DFT results

* As4Be2Cu2Sr3 in P-3m1: r2SCAN meta-GGA net moment per formula unit 0.00 μB
* MgSe3Zr in Imma: r2SCAN meta-GGA total magnetic moment 0.00 μB per formula unit
* Cu4FeLu4Mn3O20Sc4 in Cm: r2SCAN+U net magnetic moment 0.00 μB per formula unit
* full-Heusler Co2GaTi: LAK (remark: in its own antiferromagnetic order) total spin moment per formula unit 0.00 μB
* C2FeN2S2 in P-1: rVV10 net magnetic moment 0.00 μB per formula unit
* Cl5Eu4F3 in P-43m: DFT (PBEsol) (remark: another spin order may be lower) magnetic moment per formula unit 28.00 μB
* Cl6Pb2Sn in Pnma: r2SCAN+rVV10 total spin moment 0.00 μB per formula unit
* ZrTiAs in I4/mmm: r2SCAN+rVV10 total magnetic moment 0.00 μB per formula unit
* BePdS2 in P4_2/mmc: r2SCAN meta-GGA magnetic moment per formula unit 0.00 μB
* CuNiO2 in C2/m: r2SCAN+U magnetic moment 0.00 μB per formula unit
* BiEuO9W2 in Pnma: r2SCAN meta-GGA total magnetization 6.00 μB per formula unit
* AuMnNi2 in Pmm2: DFT (PBE) (remark: another spin order may be lower) total magnetic moment 4.74 μB/formula unit